HSE06, of the electrons alone, at long wavelengths run on sodium magnesium fluoride [No. 221] finished: birefringence Δn = 0.000, real part of the refractive index = 1.350; vs experiment: NaMgF3 (neighborite, Pnma): size of the birefringence 0.003 (at 589 nm), refractive index 1.364 (at 589 nm, mean index)
r2SCAN, of the electrons alone, at long wavelengths run on PrTiO2N [No. 19] finished: birefringence Δn = 0.332, real part of the refractive index = 2.696
HSE06, of the electrons alone, at long wavelengths run on Ba2ZnF6 [No. 139] finished: birefringence Δn = 0.010, real part of the refractive index = 1.550
r2SCAN, of the electrons alone, at long wavelengths run on ZnIBr2Cl [No. 15] finished: birefringence Δn = 0.681, real part of the refractive index = 1.982
r2SCAN, of the electrons alone, at long wavelengths run on gallium monoiodide [No. 63] finished: birefringence Δn = 0.110, real part of the refractive index = 3.060
HSE06, of the electrons alone, at long wavelengths run on K2(ClF4)(HF2) [P21/c] finished: birefringence Δn = 0.052, real part of the refractive index = 1.394
r2SCAN, of the electrons alone, at long wavelengths run on strontium chlorapatite (Sr5(PO4)3Cl) finished: birefringence Δn = 0.004, real part of the refractive index = 1.689; vs experiment: refractive index 1.65 (hexagonal, at 589 nm, in the basal plane)
r2SCAN, of the electrons alone run on silver oxalate [No. 12] finished: birefringence Δn = 0.266, real part of the refractive index = 2.039
HSE06, of the electrons alone, at long wavelengths run on RbPb2F5 [No. 71] finished: birefringence Δn = 0.047, real part of the refractive index = 1.649
HSE06, of the electrons alone, at long wavelengths run on KH2ClF6 [No. 12] finished: birefringence Δn = 0.188, real part of the refractive index = 1.330
r2SCAN, of the electrons alone, at long wavelengths run on NbOBr3 [P-421m] finished: birefringence Δn = 0.017, real part of the refractive index = 2.152
r2SCAN, of the electrons alone, at long wavelengths run on Mg9Se8I2 [No. 166] finished: birefringence Δn = 0.054, real part of the refractive index = 2.321
r2SCAN, of the electrons alone, at long wavelengths run on LiBiCl4 [P21/c] finished: birefringence Δn = 0.078, real part of the refractive index = 1.978
HSE06, of the electrons alone, at long wavelengths run on Sr2BN2(N3) [No. 12] finished: birefringence Δn = 0.382, real part of the refractive index = 1.730
r2SCAN, of the electrons alone run on Ca(ClO2)2 [P-1] finished: birefringence Δn = 0.358, real part of the refractive index = 1.791
r2SCAN, of the electrons alone, at long wavelengths run on NaBaP [P-62m] finished: birefringence Δn = 0.022, real part of the refractive index = 2.703
HSE06, of the electrons alone, at long wavelengths run on Cs2CF6 [Fm-3m] finished: birefringence Δn = 0.000, real part of the refractive index = 1.420
HSE06, of the electrons alone, at long wavelengths run on scheelite-type bismuth arsenate finished: birefringence Δn = 0.038, real part of the refractive index = 2.164; vs experiment: refractive index 2.2 (tetrarooseveltite, scheelite type, at 589 nm, mean index)
r2SCAN, of the electrons alone run on TlAgTe [No. 62] finished: birefringence Δn = 0.328, real part of the refractive index = 3.914
r2SCAN, of the electrons alone, at long wavelengths run on TaO2(ClO2) [No. 12] finished: birefringence Δn = 0.519, real part of the refractive index = 2.012
r2SCAN, of the electrons alone, at long wavelengths run on chalcopyrite CaGeN2 finished: birefringence Δn = 0.081, real part of the refractive index = 2.281
r2SCAN, of the electrons alone, at long wavelengths run on RbB2F7 [P-421m] finished: birefringence Δn = 0.012, real part of the refractive index = 1.351
r2SCAN, of the electrons alone, at long wavelengths run on CsLiHf2S5 [No. 8] finished: birefringence Δn = 0.539, real part of the refractive index = 2.191
HSE06, of the electrons alone, at long wavelengths run on thorium nitride fluoride [No. 166] finished: birefringence Δn = 0.247, real part of the refractive index = 2.149
HSE06, of the electrons alone, at long wavelengths run on B-niobium(V) oxide [No. 15] finished: birefringence Δn = 0.244, real part of the refractive index = 2.256; vs experiment: refractive index 2.64 (B, at 632.8 nm)
r2SCAN, of the electrons alone, at long wavelengths run on NaAuSe [No. 139] finished: birefringence Δn = 0.430, real part of the refractive index = 2.117
r2SCAN, of the electrons alone, at long wavelengths run on CsLiMoO4 [I-4] finished: birefringence Δn = 0.005, real part of the refractive index = 1.606
r2SCAN, of the electrons alone, at long wavelengths run on CsAuSe [Cmcm] finished: birefringence Δn = 0.475, real part of the refractive index = 2.121
r2SCAN, of the electrons alone, at long wavelengths run on PdSiSe3 [No. 12] finished: birefringence Δn = 0.836, real part of the refractive index = 2.832
r2SCAN, of the electrons alone, at long wavelengths run on SrS7O22 [No. 1] finished: birefringence Δn = 0.091, real part of the refractive index = 1.523
r2SCAN, of the electrons alone, at long wavelengths run on KInTe2 [I4/mcm] finished: birefringence Δn = 0.459, real part of the refractive index = 2.620
r2SCAN, of the electrons alone, at long wavelengths run on Cs2Te3 [Cmc21] finished: birefringence Δn = 1.215, real part of the refractive index = 2.737